Calculated properties

[HSE06] TiWGe in I4mm: Debye temperature derived from elastic moduli = 429.3 K
[PBEsol] CaB₂C₂ in Pnnm: Debye temperature derived from elastic moduli = 944.3 K
[MACE-MPA-0 (machine-learned potential)] Rb₂InBiI₆ in R3: Debye temperature derived from elastic moduli = 87.24 K
[HISS] BaSrS₂O₆ in R3̄: Debye temperature derived from elastic moduli = 263.4 K
[PBEsol] Hf₂C in P3̄m1: Debye temperature derived from elastic moduli = 308.4 K
[PBEsol] Sc₂InAlN₄ in R3̄m: Debye temperature derived from elastic moduli = 708.3 K
[PBEsol] W2RuNi in I4/mmm: Debye temperature derived from elastic moduli = 410.8 K
[PET-OMat-S (machine-learned potential)] InGa₃AlSb₅ in Imm2: Debye temperature derived from elastic moduli = 233.2 K
[PBEsol] ordered Si₀.₅Ge₀.₁Sn₀.₄ in R3m: Debye temperature derived from elastic moduli = 330.0 K
[PBEsol] Pd₃Pt₃Cu₄ in P2/c, 2 + 2 superlattice: Debye temperature derived from elastic moduli = 319.9 K
[HSE06] Rb2TiBr2Cl4 in I4/mmm: Debye temperature derived from elastic moduli = 143.1 K
[SevenNet-0 (machine-learned potential)] HfSn₂SiO₈ in Pmmn: Debye temperature derived from elastic moduli = 566.1 K
[PBEsol] MgCd₂Zn₃Se₆ in P3m1: Debye temperature derived from elastic moduli = 225.4 K
[PET-OMat-S (machine-learned potential)] AgInSe2 in Pmn21: Debye temperature derived from elastic moduli = 163.7 K [expt.: AgInSe2 (chalcopyrite, I-42d): Debye temperature = 138 K (single crystal)]
[PBEsol] LaZnGa₃ in P2₁/m: Debye temperature derived from elastic moduli = 311.4 K
[PBEsol] YbWO₄ in Cmmm (remark: 4f levels left out): Debye temperature derived from elastic moduli = 385.4 K
[PBEsol] Cs3NbSe3Te in R3m: Debye temperature derived from elastic moduli = 110.1 K
[PBEsol] Li₂CdSiSeTe₃ in Cm: Debye temperature derived from elastic moduli = 175.6 K
[LDA] ordered RuSi₀.₅Ge₀.₅ in Fm3̄m, 1 + 1 superlattice: Debye temperature derived from elastic moduli = 460.2 K
[HSE06] TaNbAl6 in P4/nmm, 2 + 2 superlattice: Debye temperature derived from elastic moduli = 587.8 K
[PET-OMAD-S (machine-learned potential)] Al₄NP₃ in Amm2: Debye temperature derived from elastic moduli = 556.9 K
[PBEsol] HfZnGa₂ in P4/mmm: Debye temperature derived from elastic moduli = 347.0 K